Formula; Symmetry; Theory; Plasma frequency [eV]; rms Fermi velocity ⟨v_F²⟩^(1/2) [×10⁵ m/s]; Figure of merit ρ0λ [×10⁻¹⁶ Ω m²]; Lowest plasma frequency ωp [eV]; Highest plasma frequency ωp in any direction [eV]; Product of resistivity and electron mean free path along the most favourable axis [×10⁻¹⁶ Ω m²]
orthorhombic Y2MgAl2; No. 65; r²SCAN; 3.77; 4.28; 16.0; 3.40; 4.25; 13.6